When MoWSe₂Te₂ (P6̄m2, no. 187) is calculated with LDA, the unit-cell volume is 129.1 Å³ and the number of formula units Z is 1. We ran PBE on rhombohedral antimony (R3̄m, no. 166) and found that its unit cell volume (hexagonal axes, 6 atoms) is 191.6 Å³. When ordered Hf₀.₅Zr₀.₅O₂ (R3̄m, no. 166) is calculated with LAK, the unit cell volume (hexagonal axes) is 199.2 Å³, the number of atoms in the cell is 18 and the volume per atom is 11.07 Å³. When CuAu-type NiPt is calculated with PBE, the unit cell volume is 26.84 Å³, the number of atoms in the cell is 2 and the volume per atom is 13.42 Å³. We ran MACE-MPA-0+D3(BJ) (machine-learned potential) on Sr₂TiSnO₆ (I4/m, no. 87) and found that its cell volume (Z = 2) is 253.2 Å³. When Ti₂AlO (P6₃/mmc, no. 194) is calculated with HSE06, the cell volume (8 atoms) is 101.1 Å³ and the volume per atom is 12.64 Å³. We ran PBE on VRuCoNiSi₈ (Cm, no. 8) and found that its unit cell volume (24 atoms) is 337.8 Å³. We ran r²SCAN on Be₂ScWS₃O₃ (P1, no. 1) and found that its cell volume V (10 atoms) is 133.2 Å³.